Calculated properties

Compound & Space group & Case & Method & Remark & Result \\
\hline
C5H13N3O3 & #2 & - & r2SCAN+rVV10 shifted to the HSE06 gap & - & long-wavelength refractive index 1.56; ε_∞ 2.44; n(589 nm) 1.58; long-wavelength refractive-index anisotropy 0.163; Δn at 589 nm 0.175; V_d 52 \\
Nb1 Tc2 Zr1 & #123 & - & DFT (r2SCAN) & - & reflectance (λ = 450 nm) 59 %; reflectance (λ = 550 nm) 58 %; reflectance (λ = 633 nm) 55 %; reflectance (λ = 650 nm) 54 % \\
Ca1 Mo1 N4 Sr2 & #31 & neutral calcium monovacancy, 32 atoms per supercell, pure elements as reference & DFT (r2SCAN) & - & E_form 6.01 eV \\
Bi2 O1 Sr4 & #139 & electron transport & r2SCAN with spin–orbit coupling & The undoped crystal's own electrons and holes change the coefficient by 10 μV/K or more up to 10¹⁸ per cm³ at 900 K, and the second set's often at heavier doping and lower temperature too. Those values hang on the gap, and on giving electrons and holes the same relaxation time. r2SCAN usually makes a gap too narrow. HSE06 gives these bands a gap of 0.86 eV & thermopower at 900 K for a doping level of 1e+18 cm⁻³ -419 uV/K; thermopower at 900 K for a doping level of 1e+19 cm⁻³ -310 uV/K; thermopower at 900 K for a doping level of 1e+20 cm⁻³ -152 uV/K \\
Co1 Sc3 Si3 & #12 & - & DFT (r2SCAN) & - & K_0 117 GPa \\
P1 S1 Tb1 & #62 & - & DFT (r2SCAN) & without LO-TO splitting & highest optical phonon frequency at Γ 422 cm^-1 \\
YCmO4 & R-3m & - & DFT (r2SCAN) & - & Y 4d PDOS per atom integrated over occupied states 1.1; barycentre of the filled part of the Y 4d band referenced to the Fermi energy -3.01 eV; number of electrons in occupied 6d states per curium atom 1.3; Cm 6d band centre vs. E_F (occupied states) -3.54 eV; number of electrons in occupied 5f states per curium atom 6.8; Cm 5f band centre vs. E_F (occupied states) -2.12 eV \\
Au3 Mg2 Rh1 & #6 & - & DFT (r2SCAN) & - & bare plasma frequency ω_pl 5.04 eV; v_F,rms 6.17 ×10⁵ m/s; ρ_0λ product 12.4 ×10⁻¹⁶ Ω m²; lowest free-carrier plasma energy 4.84 eV; plasma frequency along the direction where it is highest 5.17 eV; ρλ product along the best axis 12.0 ×10⁻¹⁶ Ω m² \\
Bi1 Sb11 & #8 & - & r2SCAN+rVV10 & - & 46 component of the elastic stiffness tensor in Voigt notation 20.6 GPa \\
Ba1 Ga2 Ge1 O6 & #15 & - & hybrid DFT (HSE06) & - & calculated E_gap 4.32 eV \\
Co2 Pd1 Sn4 & #2 & - & DFT (r2SCAN) & - & mean atomic volume 18.5 Å^3/atom \\
Cs1 K2 O8 P2 Yb1 & #164 & - & DFT (r2SCAN) & - & lattice vibrational free energy at 50 K 72 meV/atom; lattice vibrational free energy at 100 K 69 meV/atom; lattice vibrational free energy at 200 K 55 meV/atom; lattice vibrational free energy at 298 K 34 meV/atom; lattice vibrational free energy at 600 K -67 meV/atom; lattice vibrational free energy at 1000 K -253 meV/atom \\